First-principles data

formula	space group	case	method	remark	surface energy [J/m2]
iridarsenite (iridium diarsenide)	-	(100) slab	DFT-r2SCAN	-	1.23
AgZnGaSe3	C222_1	(201) slab	r²SCAN+rVV10	-	0.53
ZrCu4Ag	F-43m	(100) slab	DFT-r2SCAN	-	1.76
Pt3AuB	P-62m	(21-30) surface	DFT-r2SCAN	-	1.43
RhIrCu2	P4/nmm	(103) slab	DFT-r2SCAN	-	2.17
CeCu2Si2	I4/mmm	(100) surface, 4.0 Å film	PET-OMat-S (machine-learned potential)	-	1.37
PtPd2Te6	R-3	(10-11) slab, 11.3 Å thick layer	optPBE-vdW	doubtful: it includes the strain energy of another functional's geometry	0.66
CaIn	Pm-3m	(321) slab	DFT-r2SCAN	perhaps lowered by a distortion	0.73
Mn3Co	Cmcm	(001) surface	DFT-r2SCAN	-	1.98
ScNbMn4	R3m	(02-21) surface	r²SCAN+rVV10	-	2.05
La2BC	C2/m	(201) slab	DFT-PBEsol	-	0.67
TiNb	P4/nmm	(110) slab, 6.9 Å thick layer	PET-OMat-S (machine-learned potential)	-	1.67
Tb5S7	C2/m	(001) surface	r²SCAN+rVV10	-	0.84
MoSi2O6	C2/c	(110) slab, top layer O, then MoO	r²SCAN+U	-	1.00
Tl2Sb2SeS3	P-1	(101) surface	r²SCAN+rVV10	perhaps lowered by a distortion	0.27
Pb6SiO8	P6_3mc	(10-10) slab	DFT-r2SCAN	-	0.21
GaAl2AsSb2	Cm	(010) slab, 8.5 Å thick layer	DFT-HSE06	-	0.61
layered LiTiO2	-	(0001) slab	DFT-r2SCAN	-	1.05
iridium monoboride (IrB)	P-6m2	(21-31) slab	DFT-r2SCAN	-	2.06
Cs2NaBiBr6	Fm-3m	(110) surface	DFT-r2SCAN	may be polar	0.53
Nb4CoSi	P4/mcc	(210) slab, nonmagnetic calculation	DFT-r2SCAN	-	2.83
δ-AuSn	P6_3/mmc	(11-22) slab	DFT-r2SCAN	-	0.66
Hg2SeTe	P-4m2	(100) surface, 11.2 Å film	PET-MAD-S 1.6+D3(BJ) (machine-learned potential)	-	0.30
ordered W0.25Mo0.75Te2	R3m	(10-17) slab	r²SCAN+rVV10	may be polar	0.56
LaMnSbO	P4/nmm	(100) slab, top layer LaMnSbO, then LaMnSbO	DFT-r2SCAN	-	0.94
CoPt3Cu3	R3m	(11-20) slab, 6.6 Å thick layer	MACE-MPA-0 (machine-learned potential)	-	1.76
Ba2YMoO6	Fm-3m	(110) slab, 11.8 Å thick layer	DFT-r2SCAN	-	1.35
CaSc4Rh5	P4/mmm	(101) slab, top layer ScRh, then ScRh and CaRh	DFT-r2SCAN	-	2.00
BaCaZnP2	Cmc2_1	(100) slab, top layer BaCaZnP2, then BaCaZnP2	r²SCAN+rVV10	-	1.08
Sc2RhIr11Sn2B2	Cm	(11-1) surface	DFT-r2SCAN	-	2.26
Cs2Ag3	P-3m1	(0001) slab	DFT-PBEsol	-	0.07
ZrTiMoPd	F-43m	(110) slab, 4.5 Å thick layer	DFT-PBEsol	-	2.00